Simulation summary

Within rev-vdW-DF2, FeNiSSe in No. 25 is found to have a unit cell volume (4 atoms) of 68.95 Å³.
SrLa2Rh in No. 160 was studied in DFT-r2SCAN, where its cell volume V (hexagonal axes) equals 470.0 Å³ and its number of formula units Z equals 3.
Within DFT-PBE, BaZrO3 in No. 74 is found to have a volume of the conventional unit cell of 304.0 Å³, a number of formula units Z of 4 and a volume per atom of 15.20 Å³.
In3Al2P2N2As in Pm was studied in DFT-r2SCAN, where its volume of the unit cell equals 389.7 Å³ and its number of formula units Z equals 2.
TlAg2SbCl6 in R-3 was studied in r²SCAN+rVV10, where its conventional cell volume (hexagonal axes) equals 836.7 Å³ and its number of atoms in the cell equals 30.
Within DFT-PBEsol, Sr2RuNbO6 in I4/m is found to have a unit cell volume (Z = 2) of 247.2 Å³ and a volume per atom of 12.36 Å³.
Zr2SnPtSe4Te4 in Cm was studied in HSE06+D3(BJ), where its cell volume (Z = 2) equals 612.1 Å³.
SrAg7FeV7F48 in Cm was studied in r²SCANh, where its cell volume equals 1916 Å³ and its number of formula units Z equals 2.
Pb3ZnS2Se2 in No. 156 was studied in DFT-PBEsol, where its unit cell volume equals 243.5 Å³, its number of atoms in the cell equals 8 and its volume per atom equals 30.44 Å³.
Within PET-MAD-S 1.6+D3(BJ) (machine-learned potential), SiI3At in No. 31 is found to have a volume of the conventional unit cell of 432.9 Å³ and a number of formula units Z of 2.
Within DFT-r2SCAN, TaNbCo6Al4 in I4/mmm is found to have a conventional cell volume of 290.9 Å³ and a number of formula units Z of 2.
SiGe in No. 8 was studied in DFT-r2SCAN, where its cell volume V equals 256.1 Å³ and its number of formula units Z equals 6.
LiU3Sb5 in No. 193 was studied in r²SCAN+rVV10, where its volume of the unit cell (Z = 2) equals 452.3 Å³.
Within PET-OMat-S (machine-learned potential), ScPdF6 in No. 2 is found to have a unit cell volume (8 atoms) of 117.4 Å³ and a volume per atom of 14.68 Å³.
Within PET-OMat-S (machine-learned potential), W2Ir3Co3 in No. 38 is found to have a cell volume (16 atoms) of 214.1 Å³.
Within HSE12s, Zr2WAl2 in No. 127 is found to have a unit cell volume (Z = 2) of 183.6 Å³.
Al2SbP in No. 115 was studied in DFT-PBEsol, where its conventional cell volume equals 97.97 Å³ and its number of atoms in the cell equals 4.
SrPt2As2 in No. 14 was studied in DFT-r2SCAN, where its conventional cell volume (20 atoms) equals 400.4 Å³ and its volume per atom equals 20.02 Å³.
α-cristobalite SiO2 was studied in non-SCC DFTB (tight binding), where its conventional cell volume equals 162.2 Å³ and its number of formula units Z equals 4.
Within DFT-r2SCAN, La2NiSi in No. 38 is found to have a unit cell volume (8 atoms) of 193.5 Å³ and a volume per atom of 24.19 Å³.
MoGaSi in No. 153 was studied in PET-OMAD-S (machine-learned potential), where its cell volume equals 126.3 Å³ and its number of formula units Z equals 3.
Within DFT-HSE06, YLaSi2 in No. 38 is found to have a cell volume V (Z = 2) of 189.7 Å³.
Within DFT-PBEsol, TiTaC2 in R-3m is found to have a unit-cell volume (hexagonal axes) of 125.3 Å³ and a number of formula units Z of 3.
Cs2Mo2O7 in No. 15 was studied in DFT-r2SCAN, where its unit-cell volume (44 atoms) equals 966.2 Å³ and its volume per atom equals 21.96 Å³.